{"compound": "Na2 Pb1 Pd1", "space_group": "C2/m, monoclinic", "method": "DFT (r2SCAN)", "Pd 4d projected DOS at the Fermi level (states/eV per Pd atom)": 0.33, "Pb 6s projected DOS at the Fermi level (states/eV per Pb atom)": 0.039, "Pb 6p projected DOS at the Fermi level (states/eV per Pb atom)": 1.07}